Compound; Space group; Theory; Result
rhombohedral Cd5SSe3Te; R3m, No. 160; DFT-LDA; "cell volume V (hexagonal axes) 818.0 Å³; number of formula units Z 3; volume per atom 27.27 Å³"
triclinic BiZr2NbO8; P-1, No. 2; r2SCAN+rVV10; "cell volume 299.8 Å³; number of formula units Z 2"
fcc columbium; -; PET-OMat-S (machine-learned potential); "cell volume V 75.78 Å³; number of atoms in the cell 4"
MnNi5; Cmmm; PET-OMat-S (machine-learned potential); unit-cell volume (Z = 2) 133.3 Å³